Calculated properties

compound & space group & system & theory & mean isomer shift against Ru metal [mm/s] \\
\hline
Sc-Ta-Ru compound ScTaRu$_2$ & Pmma, #51 & 99Ru Mössbauer parameters & r²SCAN & -0.06 \\
zirconium ruthenium silicide (Zr$_2$Ru$_{12}$Si$_7$) & P$\bar{6}$, #174 & 99Ru Mössbauer parameters & r²SCAN & -0.26 \\
La-Ru compound La$_7$Ru$_3$ & Pnma, #62 & 99Ru Mössbauer parameters & r²SCAN & 0.15 \\
lanthanum ruthenium telluride (La$_6$Ru$_3$Te) & P2$_1$/m, #11 & 99Ru Mössbauer parameters & r²SCAN & 0.38 \\